First-principles data

Ba2Ni2ClF7 in P21/m by r²SCAN+U → phonon contribution to the entropy (T = 50 K) 31 J/(mol K), phonon contribution to the entropy (T = 100 K) 103 J/(mol K), phonon contribution to the entropy (T = 200 K) 239 J/(mol K), phonon contribution to the entropy (T = 298 K) 340 J/(mol K), phonon contribution to the entropy (T = 600 K) 536 J/(mol K), phonon contribution to the entropy (T = 1000 K) 686 J/(mol K)
Ag5PTe2S4 in Amm2 by DFT-r2SCAN → energy above the ground-state hull 61 meV/atom, crystal binding energy relative to isolated atoms 2.98 eV/atom, DOS at E_F 0.05 per eV per atom, γ_bare 1.3 mJ/(mol K²), crystal density 5.71 g/cm³, spin-orbit-corrected formation energy per atom -0.139 eV/atom